Computed values

r²SCAN+rVV10 gives PtRh₃Te₈ (space group C2/m, #12) an E_above_hull of 18 meV atom⁻¹, an E_coh per atom of 4.09 eV/atom, a DOS(EF) of 0.42 per eV per atom, a Sommerfeld parameter γ from the bare DOS at EF of 11.8 mJ/(mol K²), a D_calc of 8.70 g/cm^3 and a ΔHf (incl. SOC) of -0.445 eV/atom. PBEsol+DMFT gives Zr₃IrPdIn₃ (space group P6̄, #174) an electronic specific-heat coefficient γ of 8.664 mJ/(mol K²). DFT-r2SCAN predicts that Sc₄Ni₃PtSb₄ (space group P4̄3m, #215) has a directionally averaged linear coefficient of thermal expansion (CTE) at room temperature of 9.597 ×10⁻⁶ K⁻¹, a Grüneisen parameter at room temperature of 1.657, a heat capacity Cp at room temperature of 284.5 J/(mol K) and a S(298.15 K) of 377.0 J/(mol K). DFT-r2SCAN gives ScHfRuIr (space group F4̄3m, #216) an E_above_hull of 0.0 meV atom⁻¹, an E_coh per atom of 6.95 eV/atom, a DOS(EF) of 0.20 per eV per atom, a Sommerfeld parameter γ from the bare DOS at EF of 1.88 mJ/(mol K²), a D_calc of 12.82 g/cm^3 and a ΔHf (incl. SOC) of -0.995 eV/atom. r²SCAN+rVV10 gives Zn₂SnSe₄ (space group I4̄, #82) a phonon entropy Sph(50 K) of 37.8 J/(mol K), a phonon entropy Sph(100 K) of 101.5 J/(mol K), a phonon entropy Sph(200 K) of 198.8 J/(mol K), a phonon entropy Sph(298 K) of 263.2 J/(mol K), a phonon entropy Sph(600 K) of 382.2 J/(mol K) and a phonon entropy Sph(1000 K) of 471.1 J/(mol K). PBEsol+DMFT predicts that Pt₂Pd₂Ni₅ (space group C2/m, #12) has an electronic specific-heat coefficient γ of 98.10 mJ/(mol K²). DFT-r2SCAN gives Co₃NiSi₈ (space group Pm3̄m, #221) a phonon entropy Sph(50 K) of 7 J/(mol K), a phonon entropy Sph(100 K) of 41 J/(mol K), a phonon entropy Sph(200 K) of 144 J/(mol K), a phonon entropy Sph(298 K) of 235 J/(mol K), a phonon entropy Sph(600 K) of 425 J/(mol K) and a phonon entropy Sph(1000 K) of 574 J/(mol K). DFT-r2SCAN gives CaCu₂Si₂ (space group I4/mmm, #139) an E_above_hull of 0.0 meV atom⁻¹, an E_coh per atom of 4.27 eV/atom, a DOS(EF) of 0.29 per eV per atom, a Sommerfeld parameter γ from the bare DOS at EF of 3.40 mJ/(mol K²) and a D_calc of 4.62 g/cm^3. DFT-r2SCAN predicts that Pt₂CuSn (space group I4/mmm, #139) has an E_above_hull of 43 meV atom⁻¹, an E_coh per atom of 4.99 eV/atom, a DOS(EF) of 0.25 per eV per atom, a Sommerfeld parameter γ from the bare DOS at EF of 2.40 mJ/(mol K²), a D_calc of 15.33 g/cm^3 and a ΔHf (incl. SOC) of -0.325 eV/atom. r²SCAN+rVV10 gives monoclinic ferroelectric tin thiohypodiphosphate (Sn2P2S6) a heat capacity at 50 K and constant volume of 73 J/(mol K), a heat capacity at 100 K and constant volume of 134 J/(mol K), a heat capacity at 200 K and constant volume of 191 J/(mol K), a heat capacity at 298 K and constant volume of 217 J/(mol K), a heat capacity at 600 K and constant volume of 240 J/(mol K) and a heat capacity at 1000 K and constant volume of 246 J/(mol K). As measured, Sn2P2S6 (Pc) has a heat capacity of 240 J/(mol K) (298 K). DFT-r2SCAN gives Ca5Pt3 (space group P63/mcm) an E_above_hull of 21 meV atom⁻¹, an E_coh per atom of 4.29 eV/atom, a DOS(EF) of 0.27 per eV per atom, a Sommerfeld parameter γ from the bare DOS at EF of 5.20 mJ/(mol K²), a D_calc of 6.54 g/cm^3 and a ΔHf (incl. SOC) of -0.809 eV/atom. PBEsol+DMFT at 600 K with a fixed double counting predicts that Hf₂NbAl (space group Fm3̄m, #225) (double counting: fixed, bands: pbesol, kelvin: 600) has a spectral weight on magnetic ions normalised to the total at the poorer edge of the DMFT energy gap, assigned 0 if there is no gap or a broad band sets it of 0.00 % and an electronic heat capacity coefficient by DMFT of 9.72 mJ/(mol K²). DFT-r2SCAN predicts that CuCd₂InS₄ (space group I4̄2m, #121) has a heat capacity at 50 K and constant volume of 66.4 J/(mol K), a heat capacity at 100 K and constant volume of 118.4 J/(mol K), a heat capacity at 200 K and constant volume of 168.8 J/(mol K), a heat capacity at 298 K and constant volume of 184.0 J/(mol K), a heat capacity at 600 K and constant volume of 195.2 J/(mol K) and a heat capacity at 1000 K and constant volume of 198.4 J/(mol K). PBEsol+DMFT predicts that WC-type vanadium nitride (VN) (space group P6̄m2, #187) has an electronic specific-heat coefficient γ of 0.518 mJ/(mol K²). When VN (B1, Fm-3m) is measured, the Sommerfeld coefficient is 8.6 mJ/(mol K²) (low-temperature specific heat). r²SCAN+rVV10 predicts that non-crystalline S-Si-In-As (13 at.% Si, 10 at.% In and 6 at.% As, balance S) (remark: a learned potential made the glass) has a S_vib at room temperature of 3.70 k_B per atom and a zero-point energy of 45.0 meV atom⁻¹. DFT-r2SCAN gives Ni2MnSi (space group Fm-3m) an E_above_hull of 74 meV atom⁻¹, an E_coh per atom of 4.74 eV/atom, a DOS(EF) of 0.50 per eV per atom, a Sommerfeld parameter γ from the bare DOS at EF of 4.72 mJ/(mol K²) and a D_calc of 7.33 g/cm^3. DFT-r2SCAN gives CaPd6Ga12 (space group R-3m) an E_above_hull of 51 meV atom⁻¹, an E_coh per atom of 3.69 eV/atom, a DOS(EF) of 0.20 per eV per atom, a Sommerfeld parameter γ from the bare DOS at EF of 8.7 mJ/(mol K²) and a D_calc of 7.77 g/cm^3. r²SCAN+rVV10 gives 1T-molybdenum disulphide (MoS2) an E_above_hull of 293 meV atom⁻¹, an E_coh per atom of 4.75 eV/atom, a DOS(EF) of 0.36 per eV per atom, a Sommerfeld parameter γ from the bare DOS at EF of 2.58 mJ/(mol K²) and a D_calc of 4.96 g/cm^3. In the lab, MoS2 (P63/mmc) shows a cohesive energy of 5.18 eV per atom. In the lab, MoS2 (hexagonal, molybdenite, P63/mmc) shows a density of 5.06 g/cm³ (288 K). r²SCAN+rVV10, quasi-harmonic to first order, at constant pressure, with the electrons' part, if any predicts that downeyite (selenium dioxide) (SeO2) has a r2SCAN isobaric heat capacity at room temperature of 57.9 J/(mol K). Experiment gives it a heat capacity of 58.23 J/(mol K) (298.15 K, low-temperature calorimetry). PET-MAD, harmonic, on a structure that the potential relaxed and DFT didn't predicts that Sr2YAlO5 (space group P21/c) has an upper-to-lower edge frequency ratio of the lowest phonon band gap (machine-learning potential, 1 if no gap) of 1.11, a zero-point vibrational energy (ZPVE) from a machine-learning interatomic potential of 59.5 meV atom⁻¹ and a vibrational entropy at 298 K from a machine-learning potential of 203.4 J/(mol K). PBEsol+DMFT gives Zr₃FeRh₂ (space group P4/mmm, #123) an electronic specific-heat coefficient γ of 24.414 mJ/(mol K²). DFT-r2SCAN predicts that scandium aluminate perovskite (ScAlO3) (space group Pnma, #62) has a heat capacity at 50 K and constant volume of 4.0 J/(mol K), a heat capacity at 100 K and constant volume of 21.5 J/(mol K), a heat capacity at 200 K and constant volume of 61.5 J/(mol K), a heat capacity at 298 K and constant volume of 86.5 J/(mol K), a heat capacity at 600 K and constant volume of 113.0 J/(mol K) and a heat capacity at 1000 K and constant volume of 120.0 J/(mol K). DFT-r2SCAN predicts that Zr₃In₂Al (space group P4/mmm, #123) has an E_above_hull of 18 meV atom⁻¹, an E_coh per atom of 4.70 eV/atom, a DOS(EF) of 0.61 per eV per atom, a Sommerfeld parameter γ from the bare DOS at EF of 8.64 mJ/(mol K²) and a D_calc of 6.98 g/cm^3. DFT-r2SCAN gives MgPtAl (space group P6̄2m, #189) an E_above_hull of 29 meV atom⁻¹, an E_coh per atom of 4.55 eV/atom, a DOS(EF) of 0.33 per eV per atom, a Sommerfeld parameter γ from the bare DOS at EF of 2.34 mJ/(mol K²), a D_calc of 8.14 g/cm^3 and a ΔHf (incl. SOC) of -0.870 eV/atom. r²SCAN+rVV10 gives Sr₃Ge₂P₄ (space group P2₁/c, #14) a heat capacity at 50 K and constant volume of 59.4 J/(mol K), a heat capacity at 100 K and constant volume of 129.6 J/(mol K), a heat capacity at 200 K and constant volume of 189.0 J/(mol K), a heat capacity at 298 K and constant volume of 207.0 J/(mol K), a heat capacity at 600 K and constant volume of 219.6 J/(mol K) and a heat capacity at 1000 K and constant volume of 223.2 J/(mol K). DFT-r2SCAN predicts that HfRhPtIn (space group I4̄m2, #119) has an E_above_hull of 49 meV atom⁻¹, an E_coh per atom of 5.84 eV/atom, a DOS(EF) of 0.18 per eV per atom, a Sommerfeld parameter γ from the bare DOS at EF of 1.72 mJ/(mol K²), a D_calc of 14.42 g/cm^3 and a ΔHf (incl. SOC) of -0.869 eV/atom. PBEsol+DMFT gives the HfNi₂As₂(112̄0) surface (space group P3̄m1, #164) (slab thickness = 5.9 Å) an electronic specific-heat coefficient γ of 9.230 mJ/(mol K²). PBEsol+DMFT gives corundum-type vanadium(III) oxide (V2O3) (space group R3̄c, #167) ((112̄0)-plane biaxial strain: -0.5%) an electronic specific-heat coefficient γ of 77.65 mJ/(mol K²). r²SCAN+rVV10 gives AgSb₂Te₃ (space group Immm, #71) an E_above_hull of 61 meV atom⁻¹, an E_coh per atom of 2.76 eV/atom, a DOS(EF) of 0.41 per eV per atom, a Sommerfeld parameter γ from the bare DOS at EF of 5.82 mJ/(mol K²), a D_calc of 7.05 g/cm^3 and a ΔHf (incl. SOC) of -0.044 eV/atom. DFT-r2SCAN gives Sc₅Co₄Si₁₀ (space group P4/mbm, #127) an E_above_hull of 11 meV atom⁻¹, an E_coh per atom of 5.21 eV/atom, a DOS(EF) of 0.44 per eV per atom, a Sommerfeld parameter γ from the bare DOS at EF of 19.6 mJ/(mol K²) and a D_calc of 4.41 g/cm^3. PBEsol+DMFT gives Sc₂RuIrZn₂ (space group Pm, #6) an electronic specific-heat coefficient γ of 7.980 mJ/(mol K²). DFT-r2SCAN gives the NiSb₂ IMC a relative volume change upon formation from the pure elements of -14.0 %, a heat of formation of -56.4 kJ/mol, a signed distance to the convex hull of competing phases (negative if stable) of -6.6 kJ/mol, a Young's modulus (Y) of 124 GPa, a K of 96 GPa and a shear modulus G of 48 GPa.